Crystal, Symmetry, System, Method, E_f [eV atom⁻¹], experiment
Ti4Nb4Mo, I4/mmm, -, DFT (r2SCAN), 0.0, -
RbLi2PbF5, P4/mmm, -, DFT (r2SCAN), -2.9, -
Hf2IrPd, I4/mmm, -, DFT-PBEsol, -0.8, -
Al2O6Sr3, R-3, -, DFT (r2SCAN), -3.2, Al2O6Sr3 (Pa-3): formation enthalpy -3544.7 kJ/mol (298 K)
ClO4Tl, Pnma, -, DFT (r2SCAN), -0.3, "formation enthalpy -138 kJ/mol (orthorhombic, 298 K)"
Cd2InLiS4, P2/m, -, HSE06+D3, -0.8, -
Ca2La2Ru, P4/mmm, -, DFT (r2SCAN), -0.1, -
HfIr2Ti, Pmma, superlattice with a 4 + 4 repeat, DFT-PBEsol, -0.9, -